Simulation summary

formula & method & remark & result \\
\hline
In (101) grown on IrGe (001), fit 2 & r2SCAN+rVV10 & - & work of separation W$_{sep}$ 1.91 J/m²; smallest cross-interface atomic separation 2.65 Å; work function of In minus that of IrGe -0.834 eV \\
P42/mnm CoGa3(001) on F-43m CdSe(100) & r2SCAN+rVV10 & this method failed a lab check: work of separation & work of separation W$_{sep}$ 1.85 J/m² \\
Ti$_{9}$Se$_{2}$ (010) grown on PtO$_{2}$ (100) & r2SCAN+rVV10 & this method failed a lab check: work of separation & work of separation W$_{sep}$ 4.95 J/m² \\
CuGaO$_{2}$ (01-12) grown on monoclinic Ga$_{2}$O$_{3}$ (100) & r2SCAN+rVV10 & - & work of separation W$_{sep}$ 1.69 J/m²; smallest cross-interface atomic separation 1.94 Å; interface dipole potential 0.37 eV \\